When Zr3N4 (Fd-3m) is calculated with SevenNet-l3i5+D3(BJ) (machine-learned potential), the cell volume V is 766.0 Å³, the number of atoms in the cell is 56 and the volume per atom is 13.68 Å³.
When InB5As6 (Pm) is calculated with PET-OMat-S (machine-learned potential), the cell volume V (Z = 1) is 193.9 Å³.